Simulation summary

## amorphous Ge37Se55Te8
r²SCAN results
remark: a learned potential made the glass
low-frequency dielectric constant: 12.554

## Sb₁₆Sn₉Se₇₅ glass
r²SCAN+rVV10 results
remark: a learned potential made the glass
ε_s: 19.4

## W₂₅O₇₅ glass
r²SCAN results
remark: a learned potential made the glass
static relative permittivity: 15.91
ion-clamped dielectric constant: 3.56

## amorphous Si51B25Zr24 oxynitride with 24% N
r²SCAN results
remark: a learned potential made the glass
low-frequency dielectric constant: 7.903

## 64SiO₂-36MgO glass (mol%)
r²SCAN results
remark: a learned potential made the glass
low-frequency dielectric constant: 5.931

## amorphous Si52Al48 oxide
r²SCAN results
remark: a learned potential made the glass
low-frequency dielectric constant: 5.675

## 35.1Al₂O₃-45.9SiO₂-18.9MgO glass (mol%)
r²SCAN results
remark: a learned potential made the glass
low-frequency dielectric constant: 6.911

## 75ZnO·25In₂O₃ glass
r²SCAN results
remark: a learned potential made the glass
low-frequency dielectric constant: 13.290

## 29.1Ta₂O₅-28.3La₂O₃-42.5HfO₂ glass (mol%)
r²SCAN results
remark: a learned potential made the glass
low-frequency dielectric constant: 20.4

## 58.7Ta₂O₅-28.6SiO₂-12.7GeO₂ glass (mol%)
r²SCAN results
remark: a learned potential made the glass
low-frequency dielectric constant: 13.300

## 62.6Al₂O₃-26.1SrO-11.3B₂O₃ glass (mol%)
r²SCAN results
remark: a learned potential made the glass
low-frequency dielectric constant: 7.861

## 67.4ZrO₂-22.1SiO₂-10.5Ta₂O₅ glass (mol%)
r²SCAN results
remark: a learned potential made the glass
low-frequency dielectric constant: 15.483

## Ge₃₀Sb₁₆As₈Te₄₆ glass
r²SCAN results
remark: a learned potential made the glass
low-frequency dielectric constant: 33.097

## Si₃₇In₁₂Te₅₁ glass
r²SCAN results
remark: a learned potential made the glass
low-frequency dielectric constant: 15.074

## 46.7Al₂O₃-28La₂O₃-12.1Y₂O₃-13.1TiO₂ glass (mol%)
r²SCAN results
remark: a learned potential made the glass
low-frequency dielectric constant: 15.924